| Crystal | Space group | Theory | Sommerfeld parameter γ [mJ/(mol K²)] |
|---|---|---|---|
| GePd | R-3m | PBEsol+DMFT | 1.884 |